With r2SCAN, we obtain for Gd2Pd2In in P4/mbm a conventional cell volume of 224.5 Å³ and a number of formula units Z of 2.
Calculations on Nb₃Ta₄ in I4/mmm, tetragonal with PET-OMat-S (machine-learned potential) yield a volume of the conventional unit cell of 255.7 Å³ and a number of atoms in the cell of 14.
Calculations on Zn₃LaSi₂ in P6/mmm, hexagonal with PBEsol yield a unit cell volume (Z = 1) of 105.9 Å³ and a volume per atom of 17.66 Å³.
Calculations on Ni2AsI in R3m with PBEsol yield a cell volume V (hexagonal axes) of 243.7 Å³ and a number of formula units Z of 3.
Calculations on hexagonal close-packed vanadium metal with SevenNet-0 (machine-learned potential) yield a volume of the unit cell (2 atoms) of 27.67 Å³.
With r²SCAN+rVV10, we obtain for NaLa₂O₆P in C2, monoclinic a conventional cell volume (20 atoms) of 298.8 Å³.
With PBEsol, we obtain for PdNb in Pmma, orthorhombic a cell volume (Z = 2) of 63.20 Å³.
Calculations on Ta₃NaK₂O₉ in P3̄m1, trigonal with PBEsol yield a volume of the conventional unit cell of 188.7 Å³ and a number of atoms in the cell of 15.
With r²SCAN+U, we obtain for VIn₂F₆ in P2₁/c, monoclinic a unit cell volume of 307.4 Å³, a number of atoms in the cell of 18 and a volume per atom of 17.08 Å³.
Calculations on Cu₂CoZr in I4/mmm, tetragonal with r2SCAN yield a cell volume (Z = 2) of 107.5 Å³.
Calculations on AgY₃Na₂Te₆ in C2/m, monoclinic with r²SCAN+rVV10 yield a cell volume V of 725.0 Å³ and a number of atoms in the cell of 24.
Calculations on InAl2Sb3 in I-4m2 with PBEsol yield a volume of the unit cell of 371.9 Å³, a number of formula units Z of 2 and a volume per atom of 30.99 Å³.
Calculations on La₂CuN₂ in I4/mmm, tetragonal with SOGGA yield a cell volume of 166.9 Å³, a number of formula units Z of 2 and a volume per atom of 16.69 Å³.
With HISS, we obtain for Au₂TiHf in C2/m, monoclinic a unit-cell volume (16 atoms) of 293.0 Å³.
Calculations on Hf₂CaBaO₆ in Fm3̄m, cubic with PBE yield a unit-cell volume of 573.2 Å³ and a number of formula units Z of 4.
Calculations on magnesium antimonate in P4₂/mnm, tetragonal with PBE yield a unit cell volume of 211.5 Å³ and a number of formula units Z of 2.